## Ag3 Mg4 Pt1 in #123
r²SCAN results
distance to the convex hull: 5 meV per atom
cohesive energy: 3.03 eV per atom
D(E$_F$): 0.28 per eV per atom
γ$_{bare}$: 5.36 mJ/(mol K²)
ρ: 7.39 g/cm³
ΔH$_f$ (incl. SOC): -0.381 eV per atom